DFT results

Compound; Space group; Method; Result
RhNi2La2; Immm; r²SCAN; "plasma frequency 3.40 eV; r.m.s. Fermi speed 3.16 ×10⁵ m/s; ρλ 14.9 ×10⁻¹⁶ Ω m²; min. plasma freq. 2.81 eV; maximum plasma frequency 3.98 eV; ρλ along the most favorable axis 11.7 ×10⁻¹⁶ Ω m²"
Pt2IrRh4Ni2; C2/m; r²SCAN; "plasma frequency 4.81 eV; r.m.s. Fermi speed 3.28 ×10⁵ m/s; ρλ 7.89 ×10⁻¹⁶ Ω m²; min. plasma freq. 4.41 eV; maximum plasma frequency 5.11 eV; ρλ along the most favorable axis 7.34 ×10⁻¹⁶ Ω m²"
C14 ScFe2; P63/mmc; r²SCAN; "plasma frequency 2.86 eV; r.m.s. Fermi speed 2.49 ×10⁵ m/s; ρλ 18.2 ×10⁻¹⁶ Ω m²; min. plasma freq. 2.63 eV; maximum plasma frequency 2.96 eV; ρλ along the most favorable axis 17.5 ×10⁻¹⁶ Ω m²"
In2CoY6; Imm2; r²SCAN; "plasma frequency 0.93 eV; r.m.s. Fermi speed 1.46 ×10⁵ m/s; ρλ 92.4 ×10⁻¹⁶ Ω m²; min. plasma freq. 0.80 eV; maximum plasma frequency 1.03 eV; ρλ along the most favorable axis 77.9 ×10⁻¹⁶ Ω m²"
ordered ScIrGa0.5Al1.5; Cm; r²SCAN; "plasma frequency 4.26 eV; r.m.s. Fermi speed 4.61 ×10⁵ m/s; ρλ 13.3 ×10⁻¹⁶ Ω m²; min. plasma freq. 3.90 eV; maximum plasma frequency 4.73 eV; ρλ along the most favorable axis 11.3 ×10⁻¹⁶ Ω m²"
RuLaSiN; P4/nmm; r²SCAN; "plasma frequency 2.44 eV; r.m.s. Fermi speed 4.16 ×10⁵ m/s; ρλ 36.2 ×10⁻¹⁶ Ω m²; min. plasma freq. 2.38 eV; maximum plasma frequency 2.47 eV; ρλ along the most favorable axis 33.1 ×10⁻¹⁶ Ω m²"
Zn3RhSr4; Pmm2; r²SCAN; "plasma frequency 3.16 eV; r.m.s. Fermi speed 4.48 ×10⁵ m/s; ρλ 23.8 ×10⁻¹⁶ Ω m²; min. plasma freq. 1.87 eV; maximum plasma frequency 4.19 eV; ρλ along the most favorable axis 15.1 ×10⁻¹⁶ Ω m²"
Ga2La3Ca; Pmc21; r²SCAN; "plasma frequency 1.61 eV; r.m.s. Fermi speed 1.97 ×10⁵ m/s; ρλ 40.5 ×10⁻¹⁶ Ω m²; min. plasma freq. 1.54 eV; maximum plasma frequency 1.68 eV; ρλ along the most favorable axis 37.0 ×10⁻¹⁶ Ω m²"
Pd2La6N; P21/c; r²SCAN; "plasma frequency 1.85 eV; r.m.s. Fermi speed 2.08 ×10⁵ m/s; ρλ 32.0 ×10⁻¹⁶ Ω m²; min. plasma freq. 1.64 eV; maximum plasma frequency 2.02 eV; ρλ along the most favorable axis 28.8 ×10⁻¹⁶ Ω m²"
In3Sn4Te8; C2/m; r2SCAN+rVV10; "plasma frequency 2.78 eV; r.m.s. Fermi speed 5.00 ×10⁵ m/s; ρλ 35.4 ×10⁻¹⁶ Ω m²; min. plasma freq. 2.50 eV; maximum plasma frequency 2.99 eV; ρλ along the most favorable axis 31.2 ×10⁻¹⁶ Ω m²"
Ga3Ho; P63/mmc; r²SCAN; "plasma frequency 3.75 eV; r.m.s. Fermi speed 5.59 ×10⁵ m/s; ρλ 21.6 ×10⁻¹⁶ Ω m²; min. plasma freq. 3.48 eV; maximum plasma frequency 4.24 eV; ρλ along the most favorable axis 17.7 ×10⁻¹⁶ Ω m²"
Zr3Pd4P3; Pnma; r²SCAN; "plasma frequency 1.70 eV; r.m.s. Fermi speed 1.95 ×10⁵ m/s; ρλ 36.5 ×10⁻¹⁶ Ω m²; min. plasma freq. 1.39 eV; maximum plasma frequency 1.91 eV; ρλ along the most favorable axis 27.4 ×10⁻¹⁶ Ω m²"
PtRu2Zr3; P4/mmm; r²SCAN; "plasma frequency 4.86 eV; r.m.s. Fermi speed 4.98 ×10⁵ m/s; ρλ 11.1 ×10⁻¹⁶ Ω m²; min. plasma freq. 4.52 eV; maximum plasma frequency 5.47 eV; ρλ along the most favorable axis 8.69 ×10⁻¹⁶ Ω m²"
CuAu4Zn2Ge; R-3m; r²SCAN; "plasma frequency 7.18 eV; r.m.s. Fermi speed 10.9 ×10⁵ m/s; ρλ 10.9 ×10⁻¹⁶ Ω m²; min. plasma freq. 7.04 eV; maximum plasma frequency 7.26 eV; ρλ along the most favorable axis 10.8 ×10⁻¹⁶ Ω m²"
Hf2ZrNiPd3As4; Pm; r²SCAN; "plasma frequency 1.06 eV; r.m.s. Fermi speed 3.02 ×10⁵ m/s; ρλ 138 ×10⁻¹⁶ Ω m²; min. plasma freq. 0.88 eV; maximum plasma frequency 1.16 eV; ρλ along the most favorable axis 106 ×10⁻¹⁶ Ω m²"
Pt4YCa; F-43m; r²SCAN; "plasma frequency 4.81 eV; r.m.s. Fermi speed 4.94 ×10⁵ m/s; ρλ 11.5 ×10⁻¹⁶ Ω m²"
Sc4Y3; C2/m; r²SCAN; "plasma frequency 2.04 eV; r.m.s. Fermi speed 2.13 ×10⁵ m/s; ρλ 27.0 ×10⁻¹⁶ Ω m²; min. plasma freq. 1.75 eV; maximum plasma frequency 2.38 eV; ρλ along the most favorable axis 20.1 ×10⁻¹⁶ Ω m²"
InAu4La2Ge3; P-4m2; r²SCAN; "plasma frequency 4.22 eV; r.m.s. Fermi speed 6.17 ×10⁵ m/s; ρλ 18.8 ×10⁻¹⁶ Ω m²; min. plasma freq. 3.33 eV; maximum plasma frequency 4.60 eV; ρλ along the most favorable axis 15.8 ×10⁻¹⁶ Ω m²"
Pt2Mg3Sr; C2/m; r²SCAN; "plasma frequency 3.33 eV; r.m.s. Fermi speed 5.49 ×10⁵ m/s; ρλ 26.0 ×10⁻¹⁶ Ω m²; min. plasma freq. 2.80 eV; maximum plasma frequency 3.76 eV; ρλ along the most favorable axis 21.0 ×10⁻¹⁶ Ω m²"
Sn4Au2Pd; R-3m; r²SCAN; "plasma frequency 6.17 eV; r.m.s. Fermi speed 8.66 ×10⁵ m/s; ρλ 12.4 ×10⁻¹⁶ Ω m²; min. plasma freq. 5.56 eV; maximum plasma frequency 6.46 eV; ρλ along the most favorable axis 11.3 ×10⁻¹⁶ Ω m²"
Pt4Sc3Y2; P21/c; r²SCAN; "plasma frequency 2.20 eV; r.m.s. Fermi speed 2.36 ×10⁵ m/s; ρλ 26.6 ×10⁻¹⁶ Ω m²; min. plasma freq. 1.98 eV; maximum plasma frequency 2.39 eV; ρλ along the most favorable axis 24.7 ×10⁻¹⁶ Ω m²"
BaAg8Te6; R-3; r2SCAN+rVV10; "plasma frequency 2.25 eV; r.m.s. Fermi speed 2.99 ×10⁵ m/s; ρλ 32.4 ×10⁻¹⁶ Ω m²; min. plasma freq. 0.90 eV; maximum plasma frequency 2.68 eV; ρλ along the most favorable axis 23.2 ×10⁻¹⁶ Ω m²"
CuRhNi2; P4/mmm; r²SCAN; "plasma frequency 6.23 eV; r.m.s. Fermi speed 5.38 ×10⁵ m/s; ρλ 7.68 ×10⁻¹⁶ Ω m²; min. plasma freq. 5.76 eV; maximum plasma frequency 6.45 eV; ρλ along the most favorable axis 6.87 ×10⁻¹⁶ Ω m²"
Hf3Ir2Si3; Cmcm; r²SCAN; "plasma frequency 3.41 eV; r.m.s. Fermi speed 3.77 ×10⁵ m/s; ρλ 17.4 ×10⁻¹⁶ Ω m²; min. plasma freq. 3.37 eV; maximum plasma frequency 3.43 eV; ρλ along the most favorable axis 15.8 ×10⁻¹⁶ Ω m²"